With DFT (r2SCAN), we obtain for GdYAg2O4 (space group P-3m1) a density-of-states mass of conduction electrons of 0.69 m0, an effective conduction band density of states (300 K) of 1.4e+19 per cm³, an energy difference from the first conduction band to the next with the same spin of 0.55 eV, a hole effective mass mp* of 3.2 m0, a valence-band density-of-states effective mass of 14 m0 and a Nv at room temperature of 1.3e+21 per cm³.
Calculations on Bi2Si3O9 (space group P63/m) with DFT (r2SCAN) yield a VB1–VB2 splitting of 0.27 eV.
With DFT (r2SCAN), we obtain for vacancy-assisted diffusion of substitutional Mo on Ta sites in Ta (space group Im-3m) (bcc) a migration barrier in all three dimensions of 1.40 eV, a highest transition-state energy among solute hops of 1.40 eV, a diffusion activation energy Q of 4.33 eV, an E_form(vacancy) of 3.05 eV and a solute-vacancy binding energy (positive = attractive) of 0.11 eV. Experimentally, Ta (Im-3m) has an activation energy of diffusion of 3.51 eV (for Mo, tracer).
Calculations on NiCu3PtNb (space group R3m) with DFT (LDA) (remark: doubtful: it includes the strain energy of another functional's geometry) yield a formation energy from the elements of -0.22 eV per atom.
With DFT (r2SCAN), we obtain for a (001)-oriented Ga2Ru surface (space group Fddd) (outermost layer Ga2Ru, subsurface Ga2Ru, from the bulk band edges) a conduction band minimum below the vacuum level of 3.84 eV.
With hybrid DFT (HSE06), we obtain for Cr2Mn3Li5O10 (space group P-1) a calculated VBM–CBM gap of 2.79 eV.
With DFT (r2SCAN), we obtain for Al4PdIr3La2 (space group P-4m2) an incompressibility of 130 GPa.
With DFT (r2SCAN), we obtain for HfBa2F8 (space group Cm) an energy above the ground-state hull of 59 meV per atom, a cohesion energy of 5.76 eV per atom, a ρ of 5.92 g cm⁻³ and a formation energy with SOC of -4.171 eV per atom.